{"compound": "V3Te", "space_group": "Pm-3n", "system": "(110) surface, ending in half a plane of Te over V", "method": "DFT (r2SCAN)", "mean in-plane tensile surface stress [N/m]": 3.5}
{"compound": "SrSmCuTe3", "space_group": "Cmcm, orthorhombic", "method": "r2SCAN+rVV10", "average Bader charge of Sr [e]": 1.50, "average Bader charge of Sm [e]": 1.74, "average Bader charge of Cu [e]": 0.14, "average Bader charge of Te [e]": -1.13}